Simulation summary

compound  space group  method  result
monoclinic C2H6O2N4  P2_1/c, monoclinic  r2SCAN+rVV10  electron mass (at 3° from the normal to the bc plane) 1.1 m_e; electron mass (along b) 4.3 m_e; electron mass (at 3° from c) 11 m_e
Ga(SO4)F  C2/c  r²SCAN  electron mass (at 5° from [10−1]) 0.38 m_e; electron mass (at 5° from [101]) 0.55 m_e; electron mass (along b) 0.66 m_e
rhombohedral As1 Hg1  R-3m, rhombohedral  r2SCAN+rVV10  electron mass (in the ab plane) 0.14 m_e; electron mass (along c) 0.24 m_e
trigonal Cd2 P2 Ra1  P-3m1, trigonal  r2SCAN+rVV10  electron mass (in the ab plane) 0.11 m_e; electron mass (along c) 0.13 m_e
delta-ZnAu2(CN)4  C2/c  r²SCAN  electron mass (along a) 0.64 m_e; electron mass (along b) 2.1 m_e; electron mass (normal to the ab plane) 48 m_e
Ni2Al2Se5  P-3m1  r2SCAN+rVV10  electron mass (in the ab plane) 1.2 m_e; electron mass (along c) 35 m_e
monoclinic HgCN2 (mercury(II) cyanamide)  P2_1/c, monoclinic  r2SCAN+rVV10  electron mass (at 10° from the normal to the bc plane) 0.59 m_e; electron mass (at 10° from c) 1.6 m_e; electron mass (along b) 5.9 m_e
triclinic Ca2Nb2O7 (calcium pyroniobate)  P-1, triclinic  r²SCAN  electron mass (at 17° from [1−10]) 9.3 m_e; electron mass (at 20° from b) 11 m_e; electron mass (at 7° from c) 32 m_e